Computed values

crystal  symmetry  functional  result
PbTl₂GeCl₆  C2/m, #12  r2SCAN+rVV10  quadrupole coupling size (Ge) 3.40 MHz; highest NQR line (Ge) 0.537 MHz
AlBaBO₄  Cm, #8  r2SCAN  quadrupole coupling size (Al) 0.899 MHz; highest NQR line (Al) 0.250 MHz; field gradient Vzz (B) 0.057 ×10²¹ V/m²; field gradient's asymmetry (B) 0.39; quadrupole coupling size (B) 0.056 MHz; highest NQR line (B) 0.029 MHz
C₂₁H₃₀CuF₆Sb  R3, #146  r2SCAN+rVV10  quadrupole coupling size (Sb) 5.74 MHz; highest NQR line (Sb) 1.72 MHz
Au₅CaBaSi₂  P4/mmm, #123  r2SCAN  quadrupole coupling size (Ca) 0.908 MHz; highest NQR line (Ca) 0.194 MHz; field gradient's asymmetry (Si) 0.00
PaSbH2  R-3m  r2SCAN  quadrupole coupling size (H) 0.039 MHz; highest NQR line (H) 0.029 MHz
TaAuCs₂Se₄  Fddd, #70  r2SCAN+rVV10  quadrupole coupling size (Ta) 286 MHz; highest NQR line (Ta) 56.7 MHz; field gradient Vzz (Se) 16.8 ×10²¹ V/m²; field gradient's asymmetry (Se) 0.42
NaEuBO3  C2/m  r2SCAN  quadrupole coupling size (B) 2.56 MHz; highest NQR line (B) 1.28 MHz
LiLaOS  P4/nmm  r2SCAN  quadrupole coupling size (La) 44.2 MHz; highest NQR line (La) 9.48 MHz; field gradient Vzz (O) 0.78 ×10²¹ V/m²; field gradient's asymmetry (O) 0.00; quadrupole coupling size (O) 0.485 MHz; highest NQR line (O) 0.146 MHz
Al₂RhY  Cmcm, #63  r2SCAN  quadrupole coupling size (Al) 8.10 MHz; highest NQR line (Al) 2.41 MHz
Ni₃V₂B₂  Cmmm, #65  r2SCAN  quadrupole coupling size (B) 0.073 MHz; highest NQR line (B) 0.040 MHz
SnInSc  P2₁/c, #14  r2SCAN  quadrupole coupling size (In) 264 MHz; highest NQR line (In) 41.0 MHz; field gradient Vzz (Sn) -16.6 ×10²¹ V/m²; field gradient's asymmetry (Sn) 0.95
Rh₆CrMo  P4/mmm, #123  r2SCAN  quadrupole coupling size (Cr) 0.400 MHz; highest NQR line (Cr) 0.200 MHz